Computed values

[r2SCAN] Na2HgPuO6 (Pnnm): energy of formation = -1.70 eV per atom
[r2SCAN+rVV10] W2Mo2SeTe7 (P3m1), -1% [1-100] uniaxial strain: mean electron mass = 0.75 electron masses
[PBEsol] CaNiSe2 (Cmcm): energy of formation = -0.97 eV per atom
[HSE06] thortveitite-type In2Si2O7, -4.5% equibiaxial strain in (010), other strain components zero: mean distance to the nearest neighbour = 1.679 Å, shortest distance from Si to its first shell of neighbours = 1.581 Å, longest distance from Si to its first shell of neighbours = 1.607 Å
[r2SCAN] Fe2IrPt2 (Immm): volume = 14.1 Å³ per atom
[r2SCAN] Sr2PdAmO6 (P2_1/c): calculated band gap with spin-orbit coupling = 0.00 eV
[PBEsol] YRh3P (I4mm): lowest optical phonon at the zone centre (negative if imaginary) = 118.1 cm⁻¹, resistivity from phonons at 300 K (in the basal plane) = 26.19 μΩ cm, resistivity from phonons at 300 K (along c) = 25.21 μΩ cm, electron-phonon coupling constant λ = 0.275, electrons' mean free path at 300 K = 7.041 nm
[SevenNet-l3i5 (machine-learned potential)] In4NAs3 (P3m1), +3% uniaxial strain along [0001]: energy relative to the unstrained cell = 6.515 meV/atom, uniaxial stress, positive in tension = 2.733 GPa
[r2SCAN+rVV10] C32H36N8O2Tl2 (P-1): elastic constant (C11) = 27.7 GPa, elastic constant (C12) = 8.0 GPa, elastic constant (C13) = 4.9 GPa, elastic constant (C22) = 16.9 GPa, elastic constant (C23) = 10.9 GPa, elastic constant (C33) = 28.2 GPa
[r2SCAN] PrPtAl (Pnma): interband ε2 (0.5 eV) = 65, interband ε2 (0.75 eV) = 61, interband ε2 (1 eV) = 46, interband ε2 (1.25 eV) = 37, interband ε2 (1.5 eV) = 24, interband ε2 (2 eV) = 16
[r2SCAN] TlBaIO6 (P-31c): electron density of states mass = 0.49 m_e, effective density of conduction states at 300 K = 8.7e+18 per cm³, distance to the next conduction band = 0.53 eV, hole mass = 10 m_e, hole density of states mass = 13 m_e, effective density of valence states at 300 K = 1.2e+21 per cm³
[HSE06] Cs2CoPd2Se4 (Fmmm): density = 5.15 g/cm³
[r2SCAN] LaFeGe3 (I4mm): mean spins with what they induce (Fe) = 1.19 μB
[r2SCAN+rVV10] BaMgBr4 (I4_1/a): volume = 33.2 Å³ per atom
[PBEsol] CrReFeAl (Pmmm): volume = 12.3 Å³ per atom
[HSE06] Li2GaMoF8 (Cmmm): calculated least direct gap = 4.47 eV